Computed values

Q: What does r2SCAN give for Ti₃Nb₃Ge₄ (space group Amm2, #38) (+1% biaxial strain in the (001) plane)?
A: The density of states within about 0.2 eV of the Fermi energy is 0.362 states/eV per atom, the total energy per atom referenced to zero strain is 2.643 meV/atom and the average in-plane normal stress (+ tensile, − compressive) is 2.798 GPa.

Task: estimate the LDA result for ZrIrRhNi (space group Pmmm, #47).
Answer: density of states within about 0.2 eV of the Fermi energy 0.927 states/eV per atom and average electron speed at the Fermi level 3.529 10⁵ m/s

Q: What does PBEsol give for MoPtAl₂ (space group P4/mmm, #123) (-3% biaxial strain in the (001) plane, other dimensions held)?
A: The density of states within about 0.2 eV of the Fermi energy is 0.652 states/eV per atom, the average electron speed at the Fermi level is 3.684 10⁵ m/s, the total energy per atom referenced to zero strain is 36.67 meV/atom and the average in-plane normal stress (+ tensile, − compressive) is -14.53 GPa.

Q: What does PBEsol give for TiVO₄ (space group I-4m2, #119) (on the lattice of TiNbO4)?
A: The density of states within about 0.2 eV of the Fermi energy is 0.609 states/eV per atom, the electron spin polarization in an energy window around E_F is 96.55 % and the max. atomic spin moment m_s is 0.983 μB.

Task: estimate the r2SCAN result for Lu2Mo2C3 (space group C2/m) (+1.5% biaxial strain in the (001) plane, other dimensions held).
Answer: density of states within about 0.2 eV of the Fermi energy 0.312 states/eV per atom, total energy per atom referenced to zero strain 7.856 meV/atom and average in-plane normal stress (+ tensile, − compressive) 6.182 GPa

Task: estimate the WC result for Ti3Cd2 (space group R-3m).
Answer: density of states within about 0.2 eV of the Fermi energy 1.144 states/eV per atom, electron spin polarization in an energy window around E_F 1.74 % and max. atomic spin moment m_s 0.725 μB

Task: estimate the r²SCAN+D3(BJ) result for Sr₂PdAg (space group R3m, #160).
Answer: density of states within about 0.2 eV of the Fermi energy 0.609 states/eV per atom and average electron speed at the Fermi level 5.064 10⁵ m/s

Q: What does HSE06 give for Co₂Pd₃Ni₃ (space group Pm, #6)?
A: The density of states within about 0.2 eV of the Fermi energy is 0.336 states/eV per atom, the electron spin polarization in an energy window around E_F is -29.07 % and the max. atomic spin moment m_s is 2.449 μB.

Task: estimate the r2SCAN result for alpha-MoB₂ (+3% biaxial strain in the (11-20) plane).
Answer: density of states within about 0.2 eV of the Fermi energy 0.517 states/eV per atom, average electron speed at the Fermi level 6.255 10⁵ m/s, total energy per atom referenced to zero strain 29.64 meV/atom and average in-plane normal stress (+ tensile, − compressive) 17.34 GPa

Q: What does HSE06 give for Nb₈Fe (space group Fmmm, #69) (at 8 GPa)?
A: The density of states within about 0.2 eV of the Fermi energy is 0.744 states/eV per atom.

Q: What does HISS give for Ni5Al3 (space group P3m1) (remark: doubtful: the cell isn't fully relaxed)?
A: The density of states within about 0.2 eV of the Fermi energy is 0.295 states/eV per atom, the electron spin polarization in an energy window around E_F is -9.04 % and the max. atomic spin moment m_s is 0.981 μB.

Q: What does r²SCAN+SOC give for Ni₃Ag (space group Pm-3m, #221)?
A: The density of states within about 0.2 eV of the Fermi energy is 1.001 states/eV per atom, the max. atomic spin moment m_s is 0.601 μB and the largest single-atom μ_orb (magnitude) is 0.054 μB.

Q: What does LDA give for YSc₂Ge₄ (space group Immm, #71)?
A: The density of states within about 0.2 eV of the Fermi energy is 0.405 states/eV per atom.

Task: estimate the HSE06 result for PdPtNi2 (space group P4/mmm).
Answer: density of states within about 0.2 eV of the Fermi energy 0.350 states/eV per atom, electron spin polarization in an energy window around E_F -42.87 %, G_VRH 54.25 GPa, VRH-averaged elastic modulus E 147.5 GPa, elastic stiffness coefficient c11 190.1 GPa and elastic stiffness coefficient c12 175.4 GPa

Q: What does OFR2 give for antiperovskite Sc₃InN (space group Pm-3m, #221) (-3.6% uniaxial strain along [110])?
A: The density of states within about 0.2 eV of the Fermi energy is 0.463 states/eV per atom, the total energy per atom referenced to zero strain is 16.23 meV/atom and the σ_uniaxial (tensile > 0) is -8.474 GPa.

Task: estimate the SOGGA result for WZnAl₂ (space group I-4m2, #119) (+2% biaxial strain in the (001) plane, other dimensions held).
Answer: density of states within about 0.2 eV of the Fermi energy 0.147 states/eV per atom, total energy per atom referenced to zero strain 13.76 meV/atom and average in-plane normal stress (+ tensile, − compressive) 7.510 GPa

Task: estimate the LDA result for NiAs-type AlAs (space group P6₃/mmc, #194) (+2% uniaxial strain along [0001]).
Answer: density of states within about 0.2 eV of the Fermi energy 0.229 states/eV per atom, average electron speed at the Fermi level 6.197 10⁵ m/s and σ_uniaxial (tensile > 0) 2.324 GPa

Task: estimate the HSE06 result for LaFe₂Si₂ (space group I4/mmm, #139).
Answer: density of states within about 0.2 eV of the Fermi energy 0.278 states/eV per atom

Task: estimate the PBEsol result for TiNb₃CN₃ (space group P3m1, #156) (+0.8% biaxial strain in the (0001) plane).
Answer: density of states within about 0.2 eV of the Fermi energy 0.432 states/eV per atom, total energy per atom referenced to zero strain 1.254 meV/atom and average in-plane normal stress (+ tensile, − compressive) 2.503 GPa

Q: What does TM give for a (010) film of SrCaGa2 (about 8 Å thick (on the ordered crystal's own axes))?
A: The density of states within about 0.2 eV of the Fermi energy is 0.629 states/eV per atom.

Task: estimate the r²SCAN-L result for Sc₄SiSe₃ (space group I4/mmm, #139) (+2% uniaxial strain along [100]).
Answer: density of states within about 0.2 eV of the Fermi energy 0.447 states/eV per atom, total energy per atom referenced to zero strain 4.353 meV/atom and σ_uniaxial (tensile > 0) 3.451 GPa

Q: What does rev-vdW-DF2 give for Fe₄STe₃ (space group P4mm, #99) (+1.5% biaxial strain in the (001) plane)?
A: The density of states within about 0.2 eV of the Fermi energy is 0.741 states/eV per atom, the electron spin polarization in an energy window around E_F is 0.70 %, the max. atomic spin moment m_s is 1.887 μB, the magnetocrystalline anisotropy energy E_MCA (positive favors an easy axis) is 0.130 meV/atom, the MCA energy density (+ easy axis, − easy plane) is 1.014 MJ/m³ and the local orbital moment on the most magnetic species is 0.044 μB.

Task: estimate the mBEEF result for corundum V₂O₃ (space group R-3c, #167).
Answer: density of states within about 0.2 eV of the Fermi energy 0.582 states/eV per atom, electron spin polarization in an energy window around E_F 99.97 % and max. atomic spin moment m_s 1.958 μB
In experiments on it, the ordered moment is 1.2 μB (for V).

Q: What does LDA give for MnFeCo₃Ni₃ (space group P4mm, #99) (+3.6% biaxial strain in the (001) plane)?
A: The density of states within about 0.2 eV of the Fermi energy is 1.344 states/eV per atom, the electron spin polarization in an energy window around E_F is 6.70 % and the max. atomic spin moment m_s is 2.562 μB.